C4H8ClCuOS (P21/c) / r²SCAN+rVV10 / layer spacing in the crystal 8.92 Å / shortest contact between layers 2.26 Å
crystalline AgRe/a-HfO2 interface / r²SCAN with HSE06 band edges (remark: a learned potential made the glass; doubtful) / hole barrier 3.724 eV